Simulation summary

At the r2SCAN+rVV10 level, ordered Mg₀.₅Hg₀.₅S (R3m, No. 160) shows a hole mass (harmonic mean over directions) of 0.348 m_e.
At the HSE06 level, BaNi₃V₂O₈(OH)₂ (R3̄m, No. 166) shows a sizes of the largest moments within atomic spheres (Ni) of 1.68 μB.
At the r2SCAN+rVV10 level, Ta₄CTe₈ (Pbam, No. 55) shows a plasma frequency of 2.13 eV, a rms Fermi velocity of 3.70 ×10⁵ m/s, a resistivity times mean free path of 45.4 ×10⁻¹⁶ Ω m², a lowest plasma frequency of 0.80 eV, a highest plasma frequency of 3.44 eV and a resistivity times mean free path along best axis of 18.4 ×10⁻¹⁶ Ω m².
At the r2SCAN with HSE06 band edges level, Li_Sr in ordered Sr₀.₂Ca₀.₈O (C2/m, No. 12) (defect formation energy minimized over growth conditions) (remark: further charges may be stable) shows a formation energy with Fermi level in mid gap of -0.14 eV.
According to r²SCAN, LaBi₄ScO₉ (Cm, No. 8) (remark: doubtful: it includes the strain energy of another functional's geometry) has a formation energy of -2.02 eV/atom.
At the HSE06 level, RbLiHgTe (F4̄3m, No. 216) shows a formation energy of -0.63 eV/atom.
According to r²SCAN, CaLa₁₂In₃ (P4/mmm, No. 123) has a site moments (Ca) of 0.07 μB.
At the PBEsol level, Be4ZnSe5 (I-4m2) shows a formation energy of -0.76 eV/atom.
According to r²SCAN, CsSbClF3 (I-42m) has a hole mass (in the ab plane) of 1.5 m_e.
At the SevenNet-l3i5 (machine-learned potential) level, Ti₆W₃Ni₂Pd (Immm, No. 71) shows a highest zone-centre vibration of the computed cell of 243.7 cm⁻¹ and an energy of mixing from Ti2WNi and Ti2WPd in the Fm-3m structure of -0.798 meV/atom.
According to r2SCAN+rVV10, Y8Au3Te4Se (R-3m) has a mean Bader basin volume (Y) of 16.4 Å³, a mean Bader basin volume (Au) of 37.3 Å³, a mean Bader basin volume (Te) of 39.9 Å³ and a mean Bader basin volume (Se) of 33.0 Å³.
At the HSE03 level, Sc₃Rh₂Pt (P4/mmm, No. 123) (remark: doubtful) shows a density of states within about 0.2 eV of the Fermi level of 0.363 states/eV per atom.
At the r2SCAN+SOC level, wurtzite AlSb (remark: The undoped crystal's own electrons and holes change the coefficient by 10 μV/K or more up to 10¹⁸ per cm³ at 900 K, and the second set's often at heavier doping and lower temperature too. Those values hang on the gap, and on giving electrons and holes the same relaxation time. r2SCAN usually makes a gap too narrow. HSE06 gives these bands a gap of 1.42 eV) shows a undoped Seebeck coefficient with scattering by density of states (900 K) of 474 μV/K.
At the r²SCAN level, CaMg₂MnS₄ (I4/mmm, No. 139) (300 K) shows a lattice thermal conductivity within one 100 nm grain (a) of 2.6 W/(m K), a lattice thermal conductivity within one 100 nm grain (b) of 2.6 W/(m K) and a lattice thermal conductivity within one 100 nm grain (c) of 2.3 W/(m K).
At the r2SCAN+rVV10 level, Cmcm YSi(010) on P-3m1 MgCl2(0001) shows a shortest distance across of 3.11 Å and an interface dipole of 0.59 eV.
At the r2SCAN+rVV10 with HSE06 band edges level, O_As in K₃Ag₃As₂ (R3̄m, No. 166) shows an emission width at 300 K (hole capture at charge -1) of 0.28 eV.
At the LDA level, Te_I (site 2 of 4) in MoI₃ (Pmmn, No. 59) (substituted fraction x = 1/24) (remark: doubtful: it includes the strain energy of another functional's geometry) shows a substitution energy of -2.01 eV.
At the r²SCAN level, Ni₂InSe₂S (Cc, No. 9) shows a field gradient Vzz (In) of -4.17 ×10²¹ V/m², a field gradient's asymmetry (In) of 0.56, a quadrupole coupling size (In) of 77.8 MHz, a highest NQR line (In) of 12.6 MHz, a field gradient Vzz (S) of 5.51 ×10²¹ V/m² and a field gradient's asymmetry (S) of 0.23.
According to r²SCAN, Hf5TaSiC3 (P3m1) (remark: doubtful: two programs disagree under PBEsol) has an extinction coefficient at 589 nm of 2.958 and an extinction coefficient at 193 nm of 1.905.
According to r2SCAN with HSE06 band edges, Vac_O in B-Nb₂O₅ (C2/c, No. 15) (at (0.11, 0.45, 0.97), Wyckoff 8f) (remark: further charges may be stable) has an emission width at 300 K (hole capture at charge +1) of 0.64 eV.
According to r2SCAN and r2SCAN+rVV10, Zn2AuGaTe4 (I-42m) has an electronic permittivity of 10.4, an ionic permittivity of 2.57, a refractive index of 3.22, a birefringence of 0.046, a reflectance below the gap of 0.277 and an electronic polarisability of 41.6 Å³ per formula unit.
According to r2SCAN+rVV10, C₆H₅O₇PSSn₂ (P1̄, No. 2) has a field gradient Vzz (P) of -2.25 ×10²¹ V/m², a field gradient's asymmetry (P) of 0.58, a field gradient Vzz (S) of -1.88 ×10²¹ V/m², a field gradient's asymmetry (S) of 0.97, a quadrupole coupling size (S) of 3.15 MHz and a highest NQR line (S) of 1.81 MHz.
At the r²SCAN level, ZrSiSe (P4/nmm, No. 129) shows a calculated band gap of 0.00 eV.
According to r2SCAN+SOC, TlPaF₆ (R3̄m, No. 166) has a valence spin splitting of 0.00 meV, a valence spin splitting coefficient α of 0.00 eV Å, a conduction spin splitting of 0.00 meV and a conduction spin splitting coefficient α of 0.00 eV Å.